DFT results

According to rVV10, C6H6N2O4S (Cc) (under 3 GPa) has a calculated energy gap of 2.25 eV.